Simulation summary

[LDA+SOC] MnCoNiAl intermetallic (space group F-43m, cubic): total spin moment = 4.57 μB/formula unit
[DFT (LDA)] dysprosium niobium oxide DyNbO4 (space group C2/c, monoclinic) (remark: other calculations of this phase find no net moment): total spin moment = 5.00 μB/formula unit
[r2SCAN+U] Ba1 Co1 O6 Si2 (space group Cmme, orthorhombic) (remark: the magnetic order is undecided): total spin moment = 0.00 μB/formula unit
[r2SCAN+rVV10] In2AlP3 (space group I-4m2): total spin moment = 0.00 μB/formula unit
[DFT (r2SCAN)] Ru2CoNi4 intermetallic (space group Imm2, orthorhombic) (remark: another spin order may be lower): total spin moment = 4.23 μB/formula unit
[HSEsol] La3Mn4Sn4 intermetallic (space group Immm, orthorhombic) (remark: not the ground state): total spin moment = 17.10 μB/formula unit
[DFT (r2SCAN)] scandium nickel arsenide ScNi4As2 (space group R-3m, rhombohedral): total spin moment = 0.00 μB/formula unit
[DFT-PBEsol] copper zinc phosphide CuZnP (space group F-43m, cubic): total spin moment = 0.00 μB/formula unit
[r2SCAN+D4] MoO3-II: total spin moment = 0.00 μB/formula unit
[DFT (r2SCAN)] vanadium oxide V2O5 (space group Fdd2, orthorhombic): total spin moment = 0.00 μB/formula unit
[hybrid DFT (HSE06)] pyrochlore Lu2Ge2O7 (space group Fd-3m, cubic): total spin moment = 0.00 μB/formula unit
[r2SCAN+rVV10] Ba3 Bi2 S4 Te2 (space group R-3m, rhombohedral): total spin moment = 0.00 μB/formula unit
[DFT (r2SCAN)] lithium scandium rhodium hydride LiScRhH6 (space group F-43m, cubic): total spin moment = 0.00 μB/formula unit
[DFT (r2SCAN)] O6 Sc2 Si1 Sr1 (space group P21/c, monoclinic): total spin moment = 0.00 μB/formula unit
[DFT (r2SCAN)] V11Mn8Al5 intermetallic (space group P4/nmm, tetragonal): total spin moment = 12.33 μB/formula unit
[revTPSS] strontium copper palladium chloride Sr2CuPdCl8 (space group Fmmm, orthorhombic) (remark: not the ground state): total spin moment = 1.00 μB/formula unit
[DFT-PBEsol] sodium lead fluoride NaPbF3 (space group P6322, hexagonal): total spin moment = 0.00 μB/formula unit
[DFT (r2SCAN)] ReMnAl4 intermetallic (space group P6422, hexagonal): total spin moment = 2.14 μB/formula unit
[DFT (r2SCAN)] As1 Ca1 P2 (space group P-1, triclinic): total spin moment = 0.00 μB/formula unit
[hybrid DFT (HSE06)] PbTi16Ge7O48 (space group P222): total spin moment = 0.00 μB/formula unit
[DFT-PBEsol] Co2Ag2Cu (space group R3m) (remark: another spin order may be lower): total spin moment = 3.25 μB/formula unit
[DFT (r2SCAN)] strontium phosphide Sr2P (space group I4/mmm, tetragonal): total spin moment = 0.00 μB/formula unit
[r2SCAN+rVV10] Ga5B3P8 (space group P-4): total spin moment = 0.00 μB/formula unit
[DFT (LDA)] CrAu4 (space group I4/m) (remark: other calculations of this phase find no net moment): total spin moment = 3.67 μB/formula unit